When As₅SbS₄Te₅ in P3m1, no. 156 is calculated with rev-vdW-DF2, the volume of the conventional unit cell (Z = 1) is 375.6 Å³ and the volume per atom is 25.04 Å³.

When Ti in P6/mmm is calculated with r2SCAN meta-GGA, the cell volume V is 51.16 Å³, the number of atoms in the cell is 3 and the volume per atom is 17.05 Å³.

We ran DFT (PBE) on FeVBC in Pnma, no. 62 and found that its conventional cell volume is 133.6 Å³ and its number of atoms in the cell is 16.

When PtGe in P213 is calculated with r2SCAN meta-GGA, the unit-cell volume (Z = 4) is 131.9 Å³.

When inverse spinel SnCd₂O₄ in Imma, no. 74 is calculated with SevenNet-0 (machine-learned potential), the conventional cell volume (Z = 4) is 411.1 Å³.

When K8FeSb7S16 in C2 is calculated with r2SCAN+rVV10, the unit cell volume (64 atoms) is 1811 Å³.

When PbFBr in P4/nmm is calculated with DFT (PBEsol), the cell volume (Z = 2) is 129.9 Å³.

When cubic HfO₂ is calculated with DFT (PBE), the unit cell volume is 129.2 Å³ and the number of formula units Z is 4.

When Cd₅HgS₂Te₄ in P3m1, no. 156 is calculated with r2SCAN meta-GGA, the unit cell volume is 382.4 Å³ and the number of formula units Z is 1.

When ordered KO₃Br₀.₅Cl₀.₅ in R3m, no. 160 is calculated with r2SCAN+D3(BJ)-ATM, the unit cell volume (hexagonal axes) is 487.0 Å³ and the number of atoms in the cell is 30.

When Ce2PuZrN4 in P2/m is calculated with r2SCAN meta-GGA, the cell volume V (8 atoms) is 118.0 Å³ and the volume per atom is 14.75 Å³.

When NiTiSi in F4̄3m, no. 216 is calculated with DFT (PBE), the unit-cell volume is 173.5 Å³ and the number of atoms in the cell is 12.

We ran r2SCAN+U on AlFeB₂As₄O₁₆ in I4̄, no. 82 and found that its conventional cell volume is 660.5 Å³ and its number of formula units Z is 2.

We ran r2SCAN+rVV10 on C₁₅H₁₀MnO₇ in C2/c, no. 15 and found that its cell volume V (Z = 4) is 1290 Å³ and its volume per atom is 9.770 Å³.

We ran r2SCAN meta-GGA on FeVP in Pnma, no. 62 and found that its unit cell volume is 134.6 Å³ and its number of formula units Z is 4.

When TlAgI₂ in I4/mcm, no. 140 is calculated with optPBE-vdW, the cell volume V is 569.1 Å³ and the number of formula units Z is 4.

When SmTiO3 in Pnma is calculated with r2SCAN meta-GGA, the unit cell volume is 238.6 Å³, the number of formula units Z is 4 and the volume per atom is 11.93 Å³.

When Pb₂Ni₃Pt₃ in P4̄m2, no. 115 is calculated with DFT (PBEsol), the volume of the unit cell (8 atoms) is 120.9 Å³ and the volume per atom is 15.11 Å³.

When Mg₂SiO₄ in P3̄m1, no. 164 is calculated with HSE06 hybrid DFT, the volume of the unit cell is 146.0 Å³ and the number of atoms in the cell is 14.

When Pb₂Fe₂LaCe in P4mm, no. 99 is calculated with DFT (PBEsol) (remark: doubtful), the volume of the unit cell (6 atoms) is 142.6 Å³.

When Ba₃P₆O₆N₈ in P3̄, no. 147 is calculated with r2SCAN meta-GGA, the unit cell volume is 302.0 Å³ and the number of formula units Z is 1.

We ran PET-OMAD-S (machine-learned potential) on ZnHgCdSe₃ in Imm2, no. 44 and found that its unit cell volume is 315.5 Å³ and its number of atoms in the cell is 12.

We ran r2SCAN meta-GGA on NiSrAsH₂ in P6₃/mmc, no. 194 and found that its volume of the conventional unit cell (20 atoms) is 272.8 Å³.

We ran DFT (PBEsol) on Mn₃AgNi in Cm, no. 8 and found that its volume of the conventional unit cell is 134.8 Å³ and its number of atoms in the cell is 10.

When ordered LaPtSb₀.₅P₀.₅ in P3m1, no. 156 is calculated with PET-OMat-S (machine-learned potential), the unit cell volume is 141.6 Å³ and the number of atoms in the cell is 6.

We ran MACE-MPA-0 (machine-learned potential) on Al₂ZnCo in Cmcm, no. 63 and found that its cell volume is 221.0 Å³, its number of atoms in the cell is 16 and its volume per atom is 13.81 Å³.

When SnSi₇ in R3m, no. 160 is calculated with MACE-MPA-0 (machine-learned potential), the unit cell volume (hexagonal axes) is 532.9 Å³ and the number of formula units Z is 3.

We ran DFT-LDA on Ru6Ge2Si in P-6 and found that its unit cell volume (9 atoms) is 123.4 Å³.

When Fe₂Ta in P6₃/mmc, no. 194 is calculated with r2SCAN meta-GGA, the volume of the conventional unit cell is 162.0 Å³, the number of atoms in the cell is 12 and the volume per atom is 13.50 Å³.

We ran DFT (PBEsol) on Al₂Cu₂NiIrMo₂ in P4̄m2, no. 115 and found that its unit cell volume is 106.4 Å³, its number of formula units Z is 1 and its volume per atom is 13.31 Å³.

When InY₃N₄ in I4/mmm, no. 139 is calculated with MACE-MPA-0 (machine-learned potential), the unit cell volume (16 atoms) is 230.0 Å³.

We ran HSE06 hybrid DFT on TiRa₂O₄ in I4/mmm, no. 139 and found that its volume of the conventional unit cell (Z = 2) is 226.8 Å³ and its volume per atom is 16.20 Å³.